r²SCAN with the coupling to phonons gives Ti2GeSi [P21/m, #11] a Sommerfeld coefficient γ in r2SCAN, with any correction for spin-orbit coupling of 2.40 mJ/(mol K²).